DFT results

Task: estimate the r2SCAN result for Ti3FeAs2 (P-4m2).
Answer: magnetic moment 0.00 μB/formula unit

Task: estimate the r2SCAN result for TaNiP (P-62m).
Answer: total spin moment per formula unit 0.00 μB

Q: What does r2SCAN give for Ir2Si (R-3m)?
A: The magnetic moment per formula unit is 0.00 μB.

Q: What does r2SCAN give for Mn2PrGe2 (I4/mmm) (remark: 4f moments left out)?
A: The net moment is 0.00 μB/formula unit.

Task: estimate the PBEsol result for SrIr4Al2Si2 (P4/mmm).
Answer: total spin moment 0.00 μB/formula unit

Task: estimate the PBE result for LuAP (P63/mmc).
Answer: net moment per formula unit 0.00 μB

Task: estimate the HSE06+D3 result for Rb2NO2Cl (Pmn21).
Answer: total magnetic moment 0.00 μB per formula unit

Task: estimate the r2SCAN result for Tl2Co3O8 (C2/m) (remark: another spin order may be lower).
Answer: net moment 1.00 μB per formula unit

Q: What does r²SCAN+rVV10 give for InRb2Br5 (Cmcm)?
A: The total magnetic moment per formula unit is 0.00 μB.

Task: estimate the r²SCAN+U result for VNbCr2O8 (Imm2).
Answer: net moment per formula unit 6.0 μB

Q: What does HSE06+D3 give for GaZnCN3 (Cc)?
A: The net moment is 0.00 μB per formula unit.

Q: What does PBEsol give for FeSb2O6 (P42/mnm)?
A: The net magnetic moment is 4.20 μB per formula unit.